- Tm2O2S(0001) covered by WN(0001): r2SCAN+rVV10 shortest film–substrate distance 2.05 Å, interfacial dipole 2.14 eV
- C5H6N2O5 (P-1): r2SCAN+rVV10 second-order elastic constant C11 33.4 GPa, second-order elastic constant C12 20.8 GPa, second-order elastic constant C13 25.0 GPa, second-order elastic constant C22 34.3 GPa, second-order elastic constant C23 22.4 GPa, second-order elastic constant C33 58.7 GPa
- Sc11Mg9Ag4 (Cmmm): r2SCAN EFG tensor eigenvalue Vzz for Ag 7.49 ×10²¹ V/m², asymmetry parameter of the electric field gradient at Ag 0.63
- AcMnPtO6 (P312): r2SCAN computed electronic band gap 0.00 eV
- calcium scandium selenide (CaSc2Se4) (I422): PET-OMAD-S (machine-learned potential) volume 25.8 Å3/atom
- S2TeZn3 (Cc), nitrogen substituting for tellurium (N_Te), in the growth that favours it most: r2SCAN with HSE06 band edges formation energy for EF in the middle of the band gap 1.69 eV
- ruthenium iridium oxide (RuIrO3) (P2_1/c): r2SCAN maximum on-site magnetic moment 0.74 Bohr magnetons, magnetization 0.00 T, absolute spin polarisation at the Fermi level 0.00 %, magnetic energy difference ΔE = E_other − EFM (lowest-energy other order) -29 meV per magnetic atom
- C6H8Cl2CuN2 (C2/m), (001) slab, terminated by 2 H, with 2 H beneath, from the bulk band edges: r2SCAN+rVV10 E_vac − E_CBM 3.78 eV